According to r2SCAN, calcium niobium oxide (Ca4Nb2O9) (#176) has a unit cell volume (30 atoms) of 415.7 Å³.

According to PBEsol+D3(BJ), ordered Ba0.5Sr0.5O (#166) has a unit cell volume (hexagonal axes, 12 atoms) of 218.0 Å³.

At the PET-OMAD-S+D3(BJ) (machine-learned potential) level, HgSTeZn (#156) shows a unit cell volume of 101.5 Å³ and a number of formula units Z of 1.

At the PBE level, NaSbF6 (Fm-3m) shows a unit cell volume (Z = 4) of 616.3 Å³ and a volume per atom of 19.26 Å³.

According to r2SCAN+U, potassium cobalt oxide (KCoO2) (#82) has a unit cell volume of 241.8 Å³, a number of atoms in the cell of 16 and a volume per atom of 15.11 Å³.

At the r2SCAN level, intermetallic Co4Ni4Pt (#139) shows a unit cell volume (18 atoms) of 201.8 Å³ and a volume per atom of 11.21 Å³.

At the PET-MAD-S 1.6+D3(BJ) (machine-learned potential) level, Sb4Se3Te3 (#31) shows a unit cell volume of 611.4 Å³, a number of formula units Z of 2 and a volume per atom of 30.57 Å³.

At the PBEsol level, AuAlTe2 (I-42d) shows a unit cell volume (Z = 4) of 471.8 Å³ and a volume per atom of 29.49 Å³.